Calculations on La3Zn2Al3 (Cmcm) with r²SCAN yield a volume of the conventional unit cell (Z = 4) of 788.2 Å³ and a volume per atom of 24.63 Å³.
Calculations on ordered Hf$_{1.5}$Ti$_{1.5}$Al$_{0.75}$In$_{0.25}$ (Fmm2) with GGA-PBEsol yield a unit cell volume of 1185 Å³ and a number of atoms in the cell of 64.
Calculations on Au$_2$Ag$_6$Bi (Immm) with GGA-PBEsol yield a conventional cell volume (Z = 2) of 325.4 Å³.
With GGA-PBEsol, we obtain for Ag8Sn3 (C2/m) a cell volume V (Z = 2) of 406.1 Å³.
With GGA-PBE, we obtain for NiAu$_2$Sn (F$\bar{4}$3m) a unit cell volume (16 atoms) of 279.8 Å³.
Calculations on double perovskite Sr$_2$CoUO$_6$ with r2SCAN+U yield a volume of the unit cell of 276.4 Å³, a number of atoms in the cell of 20 and a volume per atom of 13.82 Å³.
With r²SCAN, we obtain for GaIn4AsPSb3 (Pm) a unit cell volume of 613.4 Å³ and a number of formula units Z of 2.
Calculations on Mn4BC (P4/mbm) with HSE12s yield a unit cell volume (24 atoms) of 200.1 Å³.
Calculations on Pt$_2$TeSCl$_4$ (P1) with r2SCAN+rVV10 yield a cell volume V (8 atoms) of 190.4 Å³.
With r²SCAN, we obtain for Ca$_2$Au$_5$Ga$_3$ (Cmc2$_1$) a cell volume V of 789.6 Å³, a number of atoms in the cell of 40 and a volume per atom of 19.74 Å³.
Calculations on SiO2 (C2221) with non-SCC DFTB (tight binding) yield a unit cell volume of 333.8 Å³, a number of formula units Z of 8 and a volume per atom of 13.91 Å³.
With HSE, we obtain for LuMoO$_4$F (P$\bar{1}$) a conventional cell volume (14 atoms) of 223.0 Å³ and a volume per atom of 15.93 Å³.
Calculations on CoSn$_4$ (Ccce) with LDA yield a unit-cell volume (Z = 4) of 422.4 Å³.
With GGA-PBEsol, we obtain for HgZnSe2 (R3m) a unit cell volume (hexagonal axes) of 305.5 Å³ and a number of formula units Z of 3.
With r2SCAN+rVV10, we obtain for Ag$_2$HgSiS$_4$ (Pmn2$_1$) a cell volume V (Z = 2) of 351.8 Å³ and a volume per atom of 21.99 Å³.
Calculations on Mg$_2$Sn$_3$O$_8$ (P6$_3$mc) with r2SCAN+U yield a volume of the unit cell of 315.1 Å³ and a number of atoms in the cell of 26.